[r2SCAN + SOC] B2 HfOs (remark: The undoped crystal's own electrons and holes change the coefficient by 10 μV/K or more up to 10²¹ per cm³ at 300 K, up to 10²¹ at 600 K and up to 10²¹ at 900 K, and the second set's often at heavier doping and lower temperature too. Those values hang on the overlap, and on giving electrons and holes the same relaxation time. HSE06 gives these bands no gap): intrinsic charge-carrier density (ni, 300 K) = 1.3e+21 per cm³, intrinsic charge-carrier density (ni, 600 K) = 1.3e+21 per cm³, intrinsic charge-carrier density (ni, 900 K) = 1.3e+21 per cm³
[r2SCAN + SOC] LiMg2Tl in Fm-3m (remark: The undoped crystal's own electrons and holes change the coefficient by 10 μV/K or more up to 10²¹ per cm³ at 300 K, up to 10²¹ at 600 K and up to 10²¹ at 900 K, and the second set's often at heavier doping and lower temperature too. Those values, of which some even have their sign reversed, hang on the overlap, and on giving electrons and holes the same relaxation time. r2SCAN can close a real gap. HSE06 gives these bands no gap): intrinsic charge-carrier density (ni, 300 K) = 1.4e+21 per cm³, intrinsic charge-carrier density (ni, 600 K) = 1.4e+21 per cm³, intrinsic charge-carrier density (ni, 900 K) = 1.5e+21 per cm³
[HSE06 + SOC] Zn3In2S6 in P3m1: intrinsic charge-carrier density (ni, 600 K) = 2.2e+16 per cm³, intrinsic charge-carrier density (ni, 900 K) = 4.5e+17 per cm³
[HSE06 + SOC] ordered Mg0.5Cd0.5GeAs2 in I-4: intrinsic charge-carrier density (ni, 600 K) = 1.6e+14 per cm³, intrinsic charge-carrier density (ni, 900 K) = 1.4e+16 per cm³